Calculated properties

orthorhombic Gd$_3$AlO$_6$ (No. 36); r²SCAN; free path beyond which half of the heat is carried at 300 K by the Boltzmann equation in r2SCAN: 59.8 nm; share of the heat-carrying phonons' scattering that is by four-phonon collisions at 300 K by the Boltzmann equation in r2SCAN: 7.0 %